Computed values

Crystal; Symmetry; Method; Result
trigonal NaLi2YP2; P-3m1; DFT-HSE06; "volume of the conventional unit cell 105.0 Å³; number of formula units Z 1; volume per atom 17.49 Å³"
CdIn3Ir4Rh4Al4; P-43m; DFT-r2SCAN; unit cell volume (16 atoms) 241.2 Å³
Rh5Sb3; Cmmm; DFT-r2SCAN; unit-cell volume (Z = 2) 262.5 Å³
rhombohedral TaNbC2; R-3m; DFT-PBE; "cell volume V (hexagonal axes) 135.0 Å³; number of formula units Z 3; volume per atom 11.25 Å³"
tetragonal Tl2HgGeTe4; I-42m; r²SCAN+rVV10; "volume of the conventional unit cell 505.0 Å³; number of atoms in the cell 16; volume per atom 31.56 Å³"
cubic LaY3Se4; Pm-3m; DFT (LDA); "unit cell volume (8 atoms) 189.5 Å³; volume per atom 23.68 Å³"
tetragonal NaLiS; P4/nmm; DFT-HSE06; unit cell volume (Z = 2) 104.6 Å³
Sr4Lu6O13; P21/m; r²SCANh; "cell volume 674.4 Å³; number of atoms in the cell 46; volume per atom 14.66 Å³"
orthorhombic ZnHfO3; Pnma; DFT-r2SCAN; cell volume V (20 atoms) 225.8 Å³
rhombohedral NdH2Br; R-3m; r²SCAN+rVV10; "unit cell volume (hexagonal axes, 24 atoms) 417.4 Å³; volume per atom 17.39 Å³"
cubic Mg2Rh3Si; P4132; DFT-r2SCAN; "cell volume (24 atoms) 365.3 Å³; volume per atom 15.22 Å³"
hcp Nb; P63/mmc; DFT-PBE; "unit cell volume 37.25 Å³; number of atoms in the cell 2; volume per atom 18.62 Å³"
rhombohedral Co5Al4Si6; R-3m; DFT-r2SCAN; "cell volume (hexagonal axes, 45 atoms) 599.0 Å³; volume per atom 13.31 Å³"
PbSiO4; Cmmm; rMS-RPBEl; "volume of the unit cell 133.2 Å³; number of atoms in the cell 12; volume per atom 11.10 Å³"
hexagonal Ca3Au7Sn3; P63/m; DFT-r2SCAN; "unit cell volume 566.5 Å³; number of formula units Z 2"
rhombohedral HfTi2Se6; R-3; r²SCAN+D3(BJ)-ATM; "volume of the conventional unit cell (hexagonal axes) 626.7 Å³; number of formula units Z 3; volume per atom 23.21 Å³"
tetragonal LaSc2In; P4/mmm; DFT-PBEsol; "unit cell volume 100.1 Å³; number of formula units Z 1; volume per atom 25.02 Å³"
tetragonal Hf2GaSb3; P-4m2; DFT-r2SCAN; "unit cell volume 132.8 Å³; number of formula units Z 1; volume per atom 22.13 Å³"
LiLuSi; P-62m; DFT-r2SCAN; unit-cell volume (9 atoms) 167.9 Å³
monoclinic ordered Si2.5Ge0.5P4; Pm; DFT-PBE; "volume of the unit cell 298.3 Å³; number of atoms in the cell 14"
Nb4C3N; Pm-3m; PET-OMat-S (machine-learned potential); "conventional cell volume (8 atoms) 90.73 Å³; volume per atom 11.34 Å³"
tetragonal Sr2IrCu3Ga4; P-4m2; DFT-r2SCAN; "volume of the conventional unit cell (10 atoms) 187.4 Å³; volume per atom 18.74 Å³"
rhombohedral ScInN2; R3m; DFT-r2SCAN; "cell volume V (hexagonal axes) 179.9 Å³; number of formula units Z 3"
hexagonal VSTe; P-6m2; HSE06+D3(BJ); "unit cell volume 117.6 Å³; number of atoms in the cell 6"